First-principles data

HSE06 gives ZnRh3 [I4/mmm] a cell volume V of 108.0 Å³ and a number of formula units Z of 2.

PBEsol predicts that SrCaPbFeO6 [F-43m] has a volume of the unit cell (Z = 4) of 527.7 Å³.

PBE predicts that BaCo2AsPO8 [R3] has a volume of the unit cell (hexagonal axes) of 509.5 Å³, a number of atoms in the cell of 39 and a volume per atom of 13.06 Å³.

SevenNet-0 (machine-learned potential) gives Rh$_2$Ga$_2$Ge [P$\bar{3}$m1] a cell volume (Z = 1) of 80.40 Å³ and a volume per atom of 16.08 Å³.

r2SCAN gives KLaHf2O6 [P4/mmm] a volume of the conventional unit cell of 138.4 Å³ and a number of atoms in the cell of 10.

PBE predicts that Ti$_2$WC$_3$ [P$\bar{3}$m1] has a unit cell volume of 61.44 Å³, a number of formula units Z of 1 and a volume per atom of 10.24 Å³.

r2SCAN+rVV10 gives Tl3SeI [Cmcm] a unit-cell volume (Z = 4) of 712.6 Å³.

PBEsol gives ZnHg$_3$Te$_4$ [P$\bar{4}$3m] a conventional cell volume of 261.9 Å³, a number of formula units Z of 1 and a volume per atom of 32.73 Å³.

PBEsol predicts that PtRu$_5$Al$_6$ [Cmmm] has a cell volume V of 317.9 Å³, a number of formula units Z of 2 and a volume per atom of 13.25 Å³.

r2SCAN predicts that Rb3KSr2Pb2 [Pm] has a conventional cell volume of 432.2 Å³ and a number of formula units Z of 1.

r2SCAN+rVV10 gives Cs$_2$Te$_2$ [Pbam] a cell volume of 350.0 Å³, a number of atoms in the cell of 8 and a volume per atom of 43.75 Å³.

Stillinger-Weber (force field) gives Cd$_2$ZnSeTe$_2$ [Cm] a unit cell volume of 358.5 Å³ and a number of formula units Z of 2.

r2SCAN predicts that Th$_3$Si$_4$H$_2$ [P$\bar{6}$2m] has a cell volume of 177.3 Å³ and a number of formula units Z of 1.

r2SCAN+D3(BJ)-ATM predicts that Ra$_2$TeF$_2$ [I4/mmm] has a unit cell volume (Z = 2) of 289.0 Å³.

SevenNet-0 (machine-learned potential) gives MgSnSiO$_5$ [Amm2] a unit cell volume of 370.1 Å³, a number of formula units Z of 4 and a volume per atom of 11.56 Å³.

Stillinger-Weber (force field) predicts that wurtzite mercury sulfide has a cell volume of 100.5 Å³ and a number of atoms in the cell of 4.